compound; system; functional; transition level above valence band (+2/0) [eV]; transition level below conduction band (+2/0) [eV]; transition level above valence band (0/-2) [eV]; transition level below conduction band (0/-2) [eV]
beta-Si3N4; substitutional phosphorus on the silicon site next to interstitial hydrogen (P_Si–H_i); HSE06; 2.30; 3.48; 4.32; 1.46